DFT results

CuPd4V (Pmmm) by r2SCAN -> quadrupole coupling size (Cu) 4.38 MHz, highest NQR line (Cu) 2.35 MHz